When AgAlS2 (I-42d) is measured, the density is 3.94 g/cm³ (chalcopyrite). Within r2SCAN meta-GGA, chalcopyrite silver aluminum disulfide is found to have a calculated density of 3.89 g/cm3, a signed distance to the hull of all other phases (positive above) of -79 meV/atom and a cohesive energy Ec of 4.01 eV atom⁻¹.
Within r2SCAN meta-GGA, Ti2TaGe2 (No. 127) is found to have a Ta NQCC (absolute value) of 207 MHz, a highest ν_NQR(Ta) of 44.4 MHz, an electric field gradient Vzz at Ge of -6.35 ×10²¹ V/m², a quadrupole asymmetry parameter for germanium of 0.86, a Ge NQCC (absolute value) of 30.1 MHz and a highest ν_NQR(Ge) of 4.70 MHz.
Within r2SCAN+rVV10 and r2SCAN, CsTmS2 (No. 194) is found to have a Froehlich coupling parameter of the electron polaron of 1.76, a polaron binding energy E_pol (electron) of 60 meV and a polaron mass for electrons of 0.67 m₀.
Ga2CrS4 (No. 2) was studied in r2SCAN+SOC, where its MAE per unit volume equals 0.35 MJ/m³ and its magnetocrystalline anisotropy (MCA) equals 0.31 meV per magnetic atom.
Mn2CoNi3 (No. 65) was studied in PBEsol+DMFT, where its largest screened d-shell local moment in the paramagnetic phase equals 3.137 Bohr magnetons and its largest instantaneous d-shell magnetic moment equals 3.398 Bohr magnetons.
Within r2SCAN+rVV10, Sr3Se2I2 (C2/m) is found to have an E(VB) − E(VB−1) of 0.03 eV.
Within WC, a neutral Ga vacancy (site 2 of 4) in La2Au3Ga5 (No. 115) (30-atom host supercell, chemical potentials taken from the elemental phases) (remark: doubtful: it includes the strain energy of another functional's geometry) is found to have a defect formation energy of 1.02 eV.
Within HSE06 hybrid DFT, TlAlF4 (P4/mmm) (remark: without LO-TO splitting) is found to have a highest phonon wavenumber at q = 0 (without LO–TO splitting) of 636 cm⁻¹.
Ca2PdO4 (No. 55) was studied in r2SCAN shifted to the HSE06 gap, where its calculated absorption onset relative to the band gap equals 0.38 eV, its E_onset (direct absorption, α = 10/μm) equals 3.68 eV, its absorption coefficient at 589 nm from direct transitions equals 0.00 per μm and its ideal solar conversion efficiency of a 0.5 micron thick PV cell without phonon-assisted absorption equals 5.8 %.
Cs5Hg19 (No. 87) was studied in r2SCAN meta-GGA (remark: metallic, and in good metals electrons carry most of the heat), where its ratio of bulk modulus to shear modulus equals 3.32, its longitudinal speed of sound equals 1.59 km s⁻¹, its sound velocity vT (shear mode) equals 0.74 km s⁻¹, its average sound velocity equals 0.83 km s⁻¹, its Debye temperature θD equals 77 K and its κ_min equals 0.16 W/m·K.
Within DD-RSH-CAM, Li on the Mg site in magnesium selenite (No. 62) (remark: further charges may be stable) is found to have an acceptor ionization energy (−1/0) of 1.30 eV and a trap depth Ec − Et (−1/0) of 5.80 eV.
Mg5AuZn4 (No. 123) was studied in r2SCAN meta-GGA, where its bare plasma frequency ωpl equals 7.81 eV, its rms Fermi velocity ⟨v_F²⟩^(1/2) equals 11.8 ×10⁵ m/s, its ρ0 × λ equals 10.0 ×10⁻¹⁶ Ω m², its min. plasma freq. equals 7.51 eV, its maximum plasma energy ħω_p equals 7.96 eV and its ρ × λ (best axis) equals 9.57 ×10⁻¹⁶ Ω m².
Within r2SCAN meta-GGA, CaAs2O6 (No. 193) (at 600 kelvin) is found to have a median phonon MFP for thermal transport of 21 nm, a median group velocity of heat-carrying phonons of 3.8 km s⁻¹ and a median τ of heat-carrying phonons of 5.3 ps.
Within r2SCAN meta-GGA, Sc3Ni4Ge2Si2 (Immm) is found to have an avg. Bader charge (Sc) of 1.58 e, an avg. Bader charge (Ni) of -0.49 e, an avg. Bader charge (Ge) of -0.46 e and an avg. Bader charge (Si) of -0.93 e.
Within PBEsol+U+SOC, barium iron tantalate (No. 225) (remark: not the ground state) is found to have a magnetic moment of 0.50 Bohr magnetons per atom.
B2 NiMn (No. 221) (uniaxial [110] strain of +1.6%, laterally clamped) was studied in HSEsol, where its min. optical phonon freq. at Γ (imag. as negative) equals 250.7 cm⁻¹.
Within HSE06 hybrid DFT, AuBiOTe (No. 129) (at the lattice parameters of AgBiOTe) is found to have a calculated Eg of 0.39 eV.
Within r2SCAN meta-GGA, MnP-type PtGe (Pnma) is found to have a resistivity ρ at 300 K of 22.0 micro-ohm cm.
Al on Ge's site next to Ga on Ge's site in rutile GeO2 (P42/mnm) was studied in HSE06 hybrid DFT, where its binding energy for EF at midgap (> 0 is attractive) equals -0.36 eV, its binding energy for EF at the CBM (> 0 is attractive) equals -0.36 eV and its binding energy for neutral defects (> 0 is attractive) equals 0.25 eV.
MgHgS2 (No. 26) was studied in r2SCAN meta-GGA, where its Froehlich coupling parameter of the electron polaron equals 0.977, its polaron binding energy E_pol (electron) equals 28 meV, its polaron mass for electrons equals 0.24 m₀, its Frohlich coupling strength for holes equals 2.21 and its hole polaron binding energy equals 66 meV.
Within r2SCAN meta-GGA, Sr2IrO4 (I41/acd) is found to have an avg. Bader charge (Sr) of 1.60 e, an avg. Bader charge (Ir) of 1.72 e and an avg. Bader charge (O) of -1.23 e.
F-43m AlSb(100) on P4/nmm BiOI(001) was studied in r2SCAN+rVV10 with HSE06 band edges, where its valence band offset Ev(AlSb) − Ev(BiOI) equals 1.95 eV and its conduction band offset Ec(AlSb) − Ec(BiOI) equals 1.50 eV.
Within r2SCAN meta-GGA, a neutral Y vacancy in Gd3Y5O12 (No. 1) (1a site (0.97, 0.18, 0.72), Y-rich conditions) is found to have an unrelaxed defect formation energy of 15.52 eV and a total moment difference (final − initial) of -1 Bohr magnetons.
Within r2SCAN+U, FeTi(PO4)2 (No. 11) is found to have a cell volume per atom of 11.9 A^3/atom.
Within HSE06+SOC, negative charge carriers (e⁻) in thallium aluminum molybdate (No. 164) is found to have a thermopower at 300 K for a doping level of 1e+18 cm⁻³ of -748 μV/K, a thermopower at 300 K for a doping level of 1e+19 cm⁻³ of -551 μV/K, a thermopower at 300 K for a doping level of 1e+20 cm⁻³ of -357 μV/K and a thermopower at 300 K for a doping level of 1e+21 cm⁻³ of -183 μV/K.
Within DFT-LDA, Ga2Al4P3Bi3 (No. 115) is found to have a cell volume per atom of 24.8 A^3/atom.
Within r2SCAN+D3(BJ), TiF (R-3m) is found to have a min. optical phonon freq. at Γ (imag. as negative) of 142.6 cm⁻¹.
Sr2Ag2RuO6 (C2/m) was studied in r2SCAN meta-GGA, where its Curie temperature TC equals 34 K, its mean-field transition temperature TMF equals 46 K, its TCW equals 46 K and its bandwidth of spin-wave excitations equals 19 meV.
Heusler Ru2MnGe was studied in r2SCAN+SOC, where its orbital magnetic moment of ruthenium with spins along [1 1 −1] equals -0.021 Bohr magnetons and its orbital magnetic moment of ruthenium with spins along [1 −1 0] equals -0.005 Bohr magnetons.
Within HSE06 hybrid DFT, AuVO3 (No. 148) is found to have a calculated Eg of 1.56 eV.
Within r2SCAN+rVV10, CePuH2Cl4 (No. 187) is found to have a cerium 5d occupation number per atom of 1.7, a cerium 4f occupation number per atom of 1.2, a band center ε_4f − E_VBM of occupied Ce states of -0.34 eV, a plutonium 6d occupation number per atom of 1.9, a plutonium 5f occupation number per atom of 5.3 and a band center ε_5f − E_VBM of occupied Pu states of -1.19 eV.
Within r2SCAN meta-GGA, a (010)-oriented surface of BaMg2Ti2O7 (No. 44) (TiO2 termination above BaO, from the bulk band edges) is found to have an E_vac − E_VBM of 6.41 eV.